Calculated properties

| Compound | Space group | Functional | Result |
|---|---|---|---|
| MgZnSe2 | P-4m2 | LDA | cell volume 93.40 Å³; number of formula units Z 1 |
| ZrAlCSi | R3m | PET-OMat-S (machine-learned potential) | unit cell volume (hexagonal axes, Z = 3) 177.9 Å³ |